Computed values

Formula, Symmetry, Case, Functional, Variation of the optical absorption onset with polarisation [eV], α at λ = 589 nm [per μm], Photovoltaic efficiency limit for an absorber thickness of 500 nm [%], ε_∞ (IPA), Abbe value
Ba3W2O9, C2/c, "gap: HSE06, wavelength: 589, thickness: 500", r2SCAN with independent particles and HSE06's gap, 0.36, 0.00, 0.0, 4.44, 29.2